Calculated properties

Q: What does MACE-MPA-0 (machine-learned potential) give for AuSb2 (gold diantimonide) in Fm-3m?
A: The volume of the conventional unit cell is 320.6 Å³, the number of atoms in the cell is 12 and the volume per atom is 26.72 Å³.

Task: estimate the r2SCAN result for alpha-iron tetraphosphide in P2_1/c.
Answer: volume of the unit cell 431.1 Å³, number of atoms in the cell 30 and volume per atom 14.37 Å³

Q: What does r2SCAN give for CoB (cobalt monoboride) in P-6m2?
A: The unit cell volume is 16.44 Å³, the number of formula units Z is 1 and the volume per atom is 8.220 Å³.

Task: estimate the r2SCAN result for Ni3Ge in P63/mmc.
Answer: volume of the unit cell (8 atoms) 88.26 Å³ and volume per atom 11.03 Å³

Task: estimate the SevenNet-l3i5 (machine-learned potential) result for W3ReO12 in P4/mmm.
Answer: volume of the unit cell 227.5 Å³ and number of atoms in the cell 16

Task: estimate the PBE+U result for K3NiO3 in C2/m.
Answer: cell volume V 507.6 Å³ and number of atoms in the cell 28

Task: estimate the r2SCAN result for Pb4TeS3 in Pm-3m.
Answer: unit-cell volume 232.0 Å³ and number of formula units Z 1

Task: estimate the PBE result for S (elemental sulfur) in P3_121 (remark: doubtful).
Answer: conventional cell volume (3 atoms) 102.1 Å³

Task: estimate the r2SCAN result for RbRhS2 in R-3m.
Answer: unit cell volume (hexagonal axes, 12 atoms) 253.1 Å³

Task: estimate the WC result for SrNiPdSi in P6_3mc.
Answer: cell volume V 154.8 Å³ and number of atoms in the cell 8

Q: What does MACE-MPA-0 (machine-learned potential) give for CoAgNi4Al8 in P2/m?
A: The conventional cell volume (14 atoms) is 193.2 Å³.

Q: What does HSE06 give for Li2Ca2Br5Cl in P1?
A: The conventional cell volume is 276.5 Å³ and the number of formula units Z is 1.

Task: estimate the r²SCAN+D4 result for auricupride (Cu3Au).
Answer: conventional cell volume 51.44 Å³ and number of formula units Z 1

Task: estimate the PBE+D3(BJ) result for Cs2ZnSeSO6 in R3m.
Answer: conventional cell volume (hexagonal axes, Z = 3) 583.4 Å³

Q: What does rVV10 give for C7H6BrN3O4S2 in P1 (remark: doubtful: the cell isn't fully relaxed)?
A: The unit cell volume is 263.4 Å³ and the number of formula units Z is 1.

Task: estimate the vdW-DF3-opt2 result for NaCuSe in P6_3/mmc.
Answer: cell volume 119.1 Å³ and number of atoms in the cell 6

Q: What does r2SCAN give for TaNi2Pd in Pmmn?
A: The unit cell volume (8 atoms) is 105.3 Å³ and the volume per atom is 13.16 Å³.

Q: What does PBE give for PbSiC2 in P3m1?
A: The conventional cell volume is 57.39 Å³ and the number of formula units Z is 1.

Task: estimate the PBE0 result for Sr2Hf7O16 in R-3.
Answer: volume of the unit cell (hexagonal axes) 939.0 Å³ and number of formula units Z 3

Q: What does PBE give for Cs3MgH5 in I4/mcm?
A: The unit cell volume (36 atoms) is 912.6 Å³.

Task: estimate the PBE result for zinc-blende cobalt mononitride.
Answer: cell volume V (Z = 4) 77.41 Å³

Q: What does r2SCAN give for YPt2In in P63/mmc?
A: The unit cell volume (Z = 2) is 161.8 Å³ and the volume per atom is 20.22 Å³.

Task: estimate the PBEsol result for ε-dititanium nitride in P4_2/mnm.
Answer: unit cell volume 72.49 Å³ and number of formula units Z 2

Q: What does r2SCAN give for DyHgPb in F-43m?
A: The unit cell volume is 353.9 Å³, the number of atoms in the cell is 12 and the volume per atom is 29.50 Å³.